Calculations on copper gallium vanadium nitride (CuGa$_2$VN$_4$) (No. 7) with r2SCAN meta-GGA yield a unit-cell volume of 179.7 Å³, a number of formula units Z of 2 and a volume per atom of 11.23 Å³.

Calculations on tantalum vanadium nitride (TaVN$_2$) (No. 174) with PET-OMAD-S (machine-learned potential) yield a cell volume V (12 atoms) of 121.7 Å³.

Calculations on yttrium iron silicide (Y$_2$Fe$_5$Si$_4$) (No. 69) with r2SCAN meta-GGA yield a conventional cell volume (Z = 4) of 673.6 Å³.

Calculations on Zn$_3$Cd intermetallic (No. 139) with DFT (PBE) yield a unit cell volume (8 atoms) of 138.5 Å³.

Calculations on TiTaRe$_2$ intermetallic (No. 47) with PET-OMAD-S (machine-learned potential) yield a conventional cell volume of 61.29 Å³ and a number of formula units Z of 1.

With r2SCAN meta-GGA, we obtain for scandium ruthenium telluride (Sc$_6$RuTe$_2$) (No. 189) a unit cell volume (9 atoms) of 198.8 Å³ and a volume per atom of 22.09 Å³.

Calculations on L10 PdFe (P4/mmm) with PET-OMat-S (machine-learned potential) yield a cell volume (Z = 1) of 27.57 Å³ and a volume per atom of 13.79 Å³.

With r²SCAN+rVV10, we obtain for LaNbO4 (Pbcn) a unit cell volume of 346.6 Å³ and a number of atoms in the cell of 24.

With r2SCAN meta-GGA, we obtain for cubic perovskite TiPbO$_3$ a cell volume (Z = 1) of 61.15 Å³.

Calculations on YGaO3 (Pm-3m) with DFT (PBEsol) yield a unit cell volume of 54.51 Å³ and a number of formula units Z of 1.

Calculations on barium calcium molybdenum oxide (BaCaMo$_2$O$_8$) (No. 82) with HSE06 hybrid DFT yield a unit-cell volume of 360.7 Å³, a number of formula units Z of 2 and a volume per atom of 15.03 Å³.

With PET-OMat-S (machine-learned potential), we obtain for BaPb4Te5 (Immm) a unit cell volume (20 atoms) of 746.5 Å³.